TaCrAlC in P-6m2, neutral Al vacancy (next to 6 Al and 6 Ta), 32-atom cell by HSE (remark: doubtful) => total magnetic moment per cell 14.11 μB
Th2N2S in No. 164, substitutional As on the S site, 1 in 6 by mBEEF => total magnetic moment per cell 0.935 μB, largest local magnetic moment (spin contribution) 0.183 μB
zircon-type GdVO4, substitutional Bi on the vanadium site, 1 in 6 by SCAN+rVV10 => total magnetic moment per cell 42 μB, largest local magnetic moment (spin contribution) 6.828 μB
Hf3Sn2S2Se8 in No. 164, neutral vacancy on the Se sublattice (site 3 of 4), 45-atom cell by r²SCAN+D3(BJ) (remark: doubtful: the moment doesn't fit the electron count, so bands are partly filled on this k-mesh) => total magnetic moment per cell 1.38 μB, largest local magnetic moment (spin contribution) 0.224 μB